Calculated properties

DFT-r2SCAN predicts that a neutral Co vacancy in Fe7Co [Im-3m] (Co-rich) has a unrelaxed formation energy of 3.10 eV and a change of net moment of -1.1 μB. r²SCAN+rVV10 gives TiTa2Te6 [C2/m] a states at the Fermi level of 0.61 per eV per atom.